hexagonal ZrSeTe (P6̄m2) by PBE+D3(BJ) → volume of the conventional unit cell (Z = 2) 160.0 Å³
NbOCl2 (C2) by rev-vdW-DF2 → unit cell volume 325.0 Å³, number of formula units Z 4
Sr2YVO6 (Fm-3m) by PBEsol → cell volume 528.9 Å³, number of formula units Z 4
orthorhombic ZrLa₂S₅ (Pnma) by vdW-DF3-opt2 → conventional cell volume 689.0 Å³, number of atoms in the cell 32
cytosine monohydrate (C₄H₇N₃O₂) by SevenNet-0+D3(BJ) (machine-learned potential) → unit cell volume 571.3 Å³, number of formula units Z 4
triclinic MgLaN₃ (P1̄) by r2SCAN → volume of the unit cell (Z = 2) 136.5 Å³
Hf4NbWAl6 (C2/m) by HSE06 → volume of the unit cell 424.5 Å³, number of formula units Z 2, volume per atom 17.69 Å³
La3ZnO6 (Cmc21) by r2SCAN → conventional cell volume (40 atoms) 637.6 Å³
Zr2AlC (R3m) by HSE12 → cell volume V (hexagonal axes, 12 atoms) 206.3 Å³
orthorhombic SnZnSc (Pnma) by r2SCAN → volume of the unit cell 241.8 Å³, number of formula units Z 4
rhombohedral HgCd₃S₂Se₂ (R3m) by optB88-vdW → unit cell volume (hexagonal axes) 680.4 Å³, number of atoms in the cell 24, volume per atom 28.35 Å³
tetragonal Sc₂BaO₂ (I4/mmm) by PBEsol → cell volume V (10 atoms) 236.0 Å³, volume per atom 23.60 Å³
tetragonal V₆Ta₂Ti (I4₁/amd) by PBE → unit cell volume (36 atoms) 541.1 Å³
trigonal PbHg₅S₃Se₃ (P3m1) by r2SCAN → conventional cell volume (Z = 1) 351.0 Å³, volume per atom 29.25 Å³
LuSI (Pmmn) by r²SCAN+rVV10 → unit-cell volume 192.7 Å³, number of atoms in the cell 6
rhombohedral Bi₂HgAu₃ (R3̄m) by r2SCAN → unit-cell volume (hexagonal axes) 401.9 Å³, number of formula units Z 3, volume per atom 22.33 Å³
tetragonal Zn₄Pt₃Rh (P4/mmm) by LDA → volume of the conventional unit cell 107.3 Å³, number of formula units Z 1, volume per atom 13.41 Å³
MoReS2Se2 (Cm) by PBE+D3(BJ) → cell volume V 219.2 Å³, number of formula units Z 2
Ba2Au4InSi3 (P-4m2) by r2SCAN → unit cell volume (10 atoms) 224.4 Å³, volume per atom 22.44 Å³
tetragonal Sn₃La₆O₂ (I4/mmm) by r2SCAN → unit-cell volume 643.9 Å³, number of atoms in the cell 22
tetragonal AuRh₂Y₅ (I4/mcm) by r2SCAN → conventional cell volume (32 atoms) 778.9 Å³, volume per atom 24.34 Å³
cubic AuCaSrSb (F4̄3m) by r2SCAN → unit cell volume (16 atoms) 455.6 Å³, volume per atom 28.47 Å³
tetragonal TiZrHfSiS₈ (I4̄) by MACE-MPA-0+D3(BJ) (machine-learned potential) → unit cell volume 449.7 Å³, number of atoms in the cell 24
orthorhombic FeCo (Cmmm) by PBEsol → cell volume (4 atoms) 43.53 Å³